- LiMg3Ti7SiO16 in P1: HSE06 E_f -2.96 eV/atom
- CdZnGe2P4 in I-4, P self-interstitial: r2SCAN, against HSE06's band edges donor CTL below the CB minimum 0.74 eV, acceptor ionization energy 1.14 eV, depth ΔE of the deepest defect level from the closer of Ec and Ev 0.74 eV
- Ca2Bi2O2S3 in C2/m: r2SCAN shifted to the HSE06 gap long-wavelength limit of the optical refractive index n∞ 2.73, optical dielectric constant 7.45, n(589 nm) 3.05, long-wavelength birefringence 0.636, birefringence value (Δn) at λ = 589 nm 0.924, direct absorption onset at α = 1 μm⁻¹ 2.41 eV
- CsK4CuO2S in P4/mmm: HISS+SOC elastic stiffness coefficient c13 16.96 GPa, elastic stiffness coefficient c33 64.26 GPa, elastic stiffness coefficient c44 7.04 GPa, ν (Hill average) 0.313, polycrystalline P-wave velocity 3.989 km/s, transverse acoustic velocity vT in polycrystalline form 2.083 km/s
- Ni(NO3)2·4H2O in P-1: r2SCAN+U+rVV10 shifted to the HSE06 gap n at 589 nm along the indicatrix axis 40° from the crystallographic c axis 1.46, refractive index at 589 nm for light polarized at 43° to b 1.69, 589 nm refractive index along an indicatrix axis inclined at 26° to a 1.72
- Ba3NSe in C2/c: r2SCAN+rVV10 single-crystal elastic constant C46 -2.0 GPa
- La2CdAsP3 in P2_1: r2SCAN ρ_calc 5.41 g/cm^3, ΔE vs. competing phases 56 meV per atom, E_coh 4.21 eV/atom
- LaPd2Ga5 in Immm: r2SCAN (remark: metallic, and in good metals electrons carry most of the heat) bulk/shear modulus ratio 2.42, speed of sound (longitudinal) 4.38 km/s, shear sound velocity 2.26 km/s, Debye velocity 2.53 km/s, Debye temp. 285 K, lower limit of lattice thermal conductivity 0.71 W/(m·K)
- BeP2O6 (beryllium polyphosphate) in P2_1/c: r2SCAN shifted to the HSE06 gap long-wavelength limit of the optical refractive index n∞ 1.56, optical dielectric constant 2.43, n(589 nm) 1.57, long-wavelength birefringence 0.025, birefringence value (Δn) at λ = 589 nm 0.025, Vd 93
- Rb2KNaH4 in Cmcm: r2SCAN Vzz(Rb) 1.78 ×10²¹ V/m², EFG asymmetry parameter η at the Rb site 0.33, Rb quadrupolar coupling constant CQ (absolute value) 5.73 MHz, highest Rb NQR frequency 2.92 MHz, Vzz(K) -0.70 ×10²¹ V/m², EFG asymmetry parameter η at the K site 0.16
- Na5InO4 in Pmmn, (100) surface, 11.0 Å film: r2SCAN surface ionization energy 4.08 eV
- Hf2TiSe6 in C2/m: r2SCAN+rVV10 Vzz(Hf) -6.12 ×10²¹ V/m², EFG asymmetry parameter η at the Hf site 0.12, Hf quadrupolar coupling constant CQ (absolute value) 499 MHz, highest Hf NQR frequency 107 MHz, Vzz(Ti) -1.71 ×10²¹ V/m², EFG asymmetry parameter η at the Ti site 0.09
- Mg2ScBiO6 in R3: HSE06 (remark: doubtful) calculated largest spacing between adjacent energy levels near the Fermi level 3.555 eV
- CmCl3 in P6_3/m, [11-20]–[1-100] shear strain: +3.6%: r2SCANh calculated band gap Eg 5.30 eV
- TaCoAl2 in P4/mmm: r2SCAN density of states at the Fermi level with spin-orbit coupling 0.44 per eV per atom, spin-orbit-corrected cohesive energy E_coh 5.25 eV/atom
- YVGe in P4/nmm: r2SCAN local magnetic moment on Y 0.21 Bohr magnetons, local magnetic moment on V 0.04 Bohr magnetons
- FeNiGaAl in Pmmm: r2SCAN N_3d(EF) of Fe in states/(eV·Fe atom) 0.49, N_3d(EF) of Ni in states/(eV·Ni atom) 0.44, N_4s(EF) of Ga in states/(eV·Ga atom) 0.027, N_4p(EF) of Ga in states/(eV·Ga atom) 0.084, N_3p(EF) of Al in states/(eV·Al atom) 0.098
- C5H10N2O7P2 in P-1, external pressure of 6 GPa: r2SCAN+D3(BJ) directional harmonic mean hole mass ⟨1/mh*⟩⁻¹ 2.846 m₀
- CaGaI3 in C2/m: LDA (remark: doubtful: it includes the strain energy of another functional's geometry) E_f -1.37 eV/atom
- CaYNi8C2 in P6/mmm: r2SCAN unscreened free-electron (Drude) plasma energy 3.10 eV, lowest principal unscreened plasma frequency 2.58 eV, lowest plasmon energy ħω_pl 8.68 eV, LSPR quality factor −ε′/ε″ (λ = 633 nm) 0.09, solar-weighted absorptance of an optically thick sample 41 %, VLT (10 nm film) 23 %
- Sr2Ni2Si5Ge in Amm2: r2SCAN+rVV10 mean density of states in a window of roughly ±0.2 eV centred on EF 0.292 states/eV per atom
- ZnInPS in R3m, holes: r2SCAN with spin–orbit coupling thermopower at 300 K for a doping level of 1e+18 cm⁻³ 464 μV/K, thermopower at 300 K for a doping level of 1e+19 cm⁻³ 279 μV/K, thermopower at 300 K for a doping level of 1e+20 cm⁻³ 139 μV/K, thermopower at 300 K for a doping level of 1e+21 cm⁻³ 39 μV/K
- AgAlTe2 (silver aluminium telluride) in Pmn2_1: r2SCAN+rVV10 single-crystal elastic constant C11 64.9 GPa, single-crystal elastic constant C12 27.7 GPa, single-crystal elastic constant C13 37.8 GPa, single-crystal elastic constant C22 70.9 GPa, single-crystal elastic constant C23 39.2 GPa, single-crystal elastic constant C33 57.8 GPa
- Y2O2(SeO4) in I4_1/acd: r2SCAN Vzz(Y) 6.60 ×10²¹ V/m², EFG asymmetry parameter η at the Y site 0.63, Vzz(Se) -2.71 ×10²¹ V/m², EFG asymmetry parameter η at the Se site 0.00
- SrAs2O6 in C2/m: r2SCAN ρ_calc 4.801 g/cm^3, ⟨dNN⟩ 1.849 Å, a-axis length 9.135 Å, unit-cell edge length b 3.802 Å, lattice parameter c 7.369 Å, conventional unit-cell parameter β 115.7 degrees
- monolayer ZrSe3 on NbSe2: r2SCAN+rVV10 unrelaxed separation energy per unit area 0.289 J/m², sheet-to-surface distance 3.44 Å, contact work function 5.75 eV, vacuum-level shift ΔE_vac upon sheet adsorption -0.226 eV
- zircon (ZrSiO4), Al-for-Si substitution complexed with a P-for-Si substitution: HSE06 metastable E(-/0) - E_VBM 6.14 eV, metastable E_CBM - E(-/0) 0.31 eV, metastable E(2-/-) - E_VBM 5.50 eV, metastable E_CBM - E(2-/-) 0.95 eV
- Sr2RuH6 in Fm-3m: r2SCAN mean on-site force constant Φii of Sr 87 N/m, mean on-site force constant Φii of Ru 440 N/m, mean on-site force constant Φii of H 76 N/m
- AgAlCl3Br in P1, constrained to the AgGaCl3Br lattice: r2SCAN+D3(BJ)-ATM relative permittivity εr (electronic contribution, averaged over directions) 2.719, isotropically averaged refractive index n(λ → ∞) 1.649
- Ag6Mo10O33 in P-1, O-site vacancy, Wyckoff site 2i, x = 0.11, y = 0.67, z = 0.02: r2SCAN with HSE06 band edges (remark: further charges may be stable) E(+/2+) - E_VBM 2.11 eV, E_CBM - E(+/2+) 1.01 eV, E(0/+) - E_VBM 2.16 eV, E_CBM - E(0/+) 0.96 eV
- zinc-blende SiGe in F-43m, Sb on Si's site next to a vacancy of Si, an ordered alloy: HSE06 (remark: Sb_Si–v_Si(-1) can rearrange into a lower defect; Sb_Si–v_Si can rearrange into a lower defect; another spin is within 0.1 eV) magnetic moment (q = -1) 2 Bohr magnetons
- InFeB2O6 in R-3, +1% strain applied along the [11-20] axis: HSE06 (remark: not the ground state; without LO-TO splitting) top zone-centre optical mode 1253 cm^-1